First-principles data

Hf3ZnC2 (P63/mmc) / r²SCAN (remark: the magnetic order is undecided) / maximum atomic magnetic moment μ_max 0.05 Bohr magnetons / net magnetization 0.06 T / unsigned degree of spin polarisation at EF 27 %
K2MgF4 (I4/mmm), at 300 K / r²SCAN / median mean free path (MFP) of heat-conducting phonons 9.2 nm / median speed of heat-carrying phonons 2.9 km/s / thermal-conductivity-weighted median phonon lifetime 3.0 ps
Li3Cm(BO3)2 (P21/c) / r²SCAN / convex hull distance ΔE_hull 0.0 meV atom⁻¹ / cohesive energy per atom 5.91 eV/atom / ρ_calc 4.98 g/cm³ / net magnetisation 0.00 μB per formula unit / heat of formation with spin-orbit effects included -2.740 eV/atom
Ba8Pd4Sc3O18 (Pm-3m) / HSE06 / theoretical energy gap 0.00 eV
LaRhIn (C2/m) / r²SCAN / C_abs/V of a small sphere in water (400–700 nm) 17 μm²/μm³ / C_abs/V of a small sphere in water (700–1350 nm) 5.9 μm²/μm³
TiSnO4 (P-421m) / r²SCAN / enthalpy of formation -2.55 eV/atom
K2TaI2Br4 (P-1) / r2SCAN+rVV10 / convex hull distance ΔE_hull 24 meV atom⁻¹ / cohesive energy per atom 3.43 eV/atom / ρ_calc 4.51 g/cm³ / heat of formation with spin-orbit effects included -1.312 eV/atom
MnFeB2 (Amm2) / HSE06 / theoretical energy gap 0.00 eV
Ba2ZnSn (P21/m) / r²SCAN / reflection dip wavelength λ_dip 570 nm / minimum reflectance of the dip 41 %
SrYAgTe3 (P21/m), at 300 K / r2SCAN+rVV10 / 50% thermal conductivity accumulation frequency at 100 nm grain size 44 cm^-1 / 90% thermal conductivity accumulation frequency at 100 nm grain size 108 cm^-1
chromium(III) fluoride (P4/mbm) / r2SCAN+U / convex hull distance ΔE_hull 22 meV atom⁻¹ / ρ_calc 3.45 g/cm³ [experiment: CrF3 (R-3c): density 3.8 g/cm³ (288 to 298 K)]
HfZrNi2Ge4 (P4mm) / r²SCAN / m(Hf) 0.04 Bohr magnetons / m(Zr) 0.06 Bohr magnetons / m(Ni) 0.47 Bohr magnetons
B2 ScRh (Pm-3m) / PET-OMAD-S (machine-learned potential) / bulk modulus K 139 GPa
Y6Si2PTe3 (C2/m) / r2SCAN+rVV10 / elastic constant C44 71.5 GPa / elastic constant C55 42.2 GPa / elastic constant C66 36.2 GPa / elastic constant C15 16.2 GPa / elastic constant C25 -8.7 GPa / elastic constant C35 -7.0 GPa
Ga3AlAs2Bi2 (Cmm2) / PET-OMAD-S (machine-learned potential) / frequency of the lowest Γ-point optical mode (negative values denote imaginary frequencies) 40.19 cm^-1 / orientation-averaged phonon thermal conductivity at 300 K 7.922 W/(m K) / Tr(κL)/3 at 300 K with zero isotopic mass variance 7.962 W/(m K)
Rb2ThF6 (P-62m), O_F center, 3f site at (0.22, 0, 0), at the chemical potential limit giving the lowest defect formation energy / r2SCAN with HSE06 band edges / defect formation energy at mid-gap 1.19 eV
RbBaUO4 (I4mm) / r2SCAN+U / Vzz(Rb) -2.68 ×10²¹ V/m² / EFG asymmetry (Rb) 0.00 / Rb quadrupolar coupling constant CQ (absolute value) 8.66 MHz / highest NQR transition frequency for Rb 4.33 MHz / Vzz(Ba) -9.46 ×10²¹ V/m² / EFG asymmetry (Ba) 0.00
Lu3(SeO3)4F (P63) / r2SCAN shifted to the HSE06 gap / index of refraction at 589 nm for light polarized perpendicular to the c-axis 1.83 / c-axis refractive index at 589 nm 1.86
IrPt, (001) film, about 8 Å thick, with Rh for the outermost Ir / HSE06 / DOS within ~0.2 eV of EF 0.783 states/eV per atom
BeZnSi2P4 (I-4), H_i center / HSE06 / (1−/1+) transition level above the valence band 1.36 eV / (1−/1+) transition level below the conduction band 0.61 eV
Ru2MoSi (P4/mmm) / r²SCAN / minimum Ru–Si interatomic distance 2.48 Å / minimum Ru–Mo interatomic distance 2.74 Å
C2H2N8O3Pb (C2/c), free carriers (electrons) / r2SCAN + spin-orbit coupling / thermoelectric power at 900 K and a carrier density of 1e+18 cm⁻³ -758 uV/K / thermoelectric power at 900 K and a carrier density of 1e+19 cm⁻³ -559 uV/K / thermoelectric power at 900 K and a carrier density of 1e+20 cm⁻³ -361 uV/K / thermoelectric power at 900 K and a carrier density of 1e+21 cm⁻³ -164 uV/K
V2W2O11 (C2/m) / r2SCAN+rVV10 / enthalpy of formation -2.39 eV/atom
Mg3HgSe4 (P-43m) / r2SCAN+rVV10 / phonon thermal conductivity κph in the direction where it is highest, from the Boltzmann equation with r2SCAN at 300 K 3.04 W/(m K) / r²SCAN+vdW ratio κph(50 nm grains)/κph(bulk) at 300 K 63 %